First-principles data

PBE gives hexagonal ZrReS4 (space group P-6m2) a N(E) within ~0.2 eV of E_F of 0.598 states/eV per atom and a largest local spin magnetic moment μ_spin of 0.000 Bohr magnetons. r2SCAN+rVV10 gives cubic LuIn3 (space group Pm-3m) a N(E) within ~0.2 eV of E_F of 0.418 states/eV per atom. PBEsol predicts that WSi3C4 (space group P3m1) has a N(E) within ~0.2 eV of E_F of 0.246 states/eV per atom, a Hill-averaged shear modulus G_H of 146.9 GPa, a VRH Young's modulus of 363.3 GPa, a second-order elastic constant C11 of 459.3 GPa, a second-order elastic constant C12 of 132.1 GPa and a second-order elastic constant C13 of 90.00 GPa. LDA predicts that face-centered cubic Au has a N(E) within ~0.2 eV of E_F of 0.281 states/eV per atom and a mean Fermi velocity ⟨v_F⟩ of 13.42 10⁵ m/s. optB86b-vdW predicts that hcp Hf has a N(E) within ~0.2 eV of E_F of 0.792 states/eV per atom, a mean Fermi velocity ⟨v_F⟩ of 3.584 10⁵ m/s, a ħω_p (directional average) of 4.224 eV, an intraband plasma energy for polarisation parallel to the basal plane of 4.140 eV, a Drude ħω_p (c-axis component) of 4.388 eV and a direction-averaged resistivity scaling figure of merit (ρ_0λ) of 13.66 10⁻¹⁶ Ω m². PBEsol gives hexagonal WP (space group P-6m2) a N(E) within ~0.2 eV of E_F of 0.377 states/eV per atom, a mean Fermi velocity ⟨v_F⟩ of 6.888 10⁵ m/s, a ħω_p (directional average) of 6.031 eV, an intraband plasma energy for polarisation parallel to the basal plane of 5.640 eV, a Drude ħω_p (c-axis component) of 6.745 eV and a direction-averaged resistivity scaling figure of merit (ρ_0λ) of 10.24 10⁻¹⁶ Ω m². r2SCAN+SOC predicts that tetragonal TiMoN (space group I-4m2) has a N(E) within ~0.2 eV of E_F of 0.464 states/eV per atom. r²SCAN gives C15 CaPt2 a N(E) within ~0.2 eV of E_F of 0.654 states/eV per atom.